tetragonal O₄TiV in P-42₁m | DFT-PBEsol | unit cell volume: 119.8 Å³ | number of atoms in the cell: 12
hexagonal C₂MoSi in P6₃mc | r2SCAN+rVV10+SOC | unit cell volume (Z = 2): 92.54 Å³
orthorhombic MoPtSi₃Ti in Amm2 | PET-OMat-S (machine-learned potential) | unit cell volume: 176.3 Å³ | number of formula units Z: 2
tetragonal Ge₂Ti₃Zr in I4mm | DFT-PBEsol | unit cell volume: 200.5 Å³ | number of formula units Z: 2